formula	symmetry	functional	result
K2CuAs	Cmcm	r2SCAN+rVV10	isochoric heat capacity (50 K) 46.4 J/(mol K); isochoric heat capacity (100 K) 77.2 J/(mol K); isochoric heat capacity (200 K) 92.8 J/(mol K); isochoric heat capacity (298 K) 96.4 J/(mol K); isochoric heat capacity (600 K) 98.8 J/(mol K); isochoric heat capacity (1000 K) 99.6 J/(mol K)
monoclinic Sr4RhCl3	P2/c	r2SCAN+rVV10	energy above hull 80 meV/atom; cohesive energy 3.84 eV/atom; states at Fermi level 0.19 per eV per atom; unenhanced Sommerfeld coefficient 3.68 mJ/(mol K²); density 3.81 g/cm³
tetragonal Ba2AuIn3Sn4	P-4m2	DFT (r2SCAN)	energy above hull 64 meV/atom; cohesive energy 3.24 eV/atom; states at Fermi level 0.32 per eV per atom; unenhanced Sommerfeld coefficient 7.5 mJ/(mol K²); density 7.10 g/cm³; formation energy with spin-orbit coupling -0.473 eV/atom
Ca3Pt2Zn4	C2/m	DFT (r2SCAN)	energy above hull 73 meV/atom; cohesive energy 3.22 eV/atom; states at Fermi level 0.46 per eV per atom; unenhanced Sommerfeld coefficient 9.72 mJ/(mol K²); density 6.84 g/cm³; formation energy with spin-orbit coupling -0.592 eV/atom
tetragonal VWMn2	P4/mmm	DFT (r2SCAN)	energy above hull 157 meV/atom; cohesive energy 4.74 eV/atom; states at Fermi level 0.77 per eV per atom; unenhanced Sommerfeld coefficient 7.28 mJ/(mol K²); density 10.66 g/cm³; formation energy with spin-orbit coupling 0.039 eV/atom
tetragonal PdGaAl4	I41/amd	DFT (r2SCAN)	energy above hull 0.0 meV/atom; cohesive energy 3.92 eV/atom; states at Fermi level 0.22 per eV per atom; unenhanced Sommerfeld coefficient 3.12 mJ/(mol K²); density 4.48 g/cm³
GeTeS	P21/c	r2SCAN+D4, harmonic, at constant volume	harmonic heat capacity at 298 K by r2SCAN 69.0 J/(mol K)
rhombohedral Ca2Co3Zn	R-3m	PBEsol+DMFT	electronic heat capacity coefficient γ 86.28 mJ/(mol K²)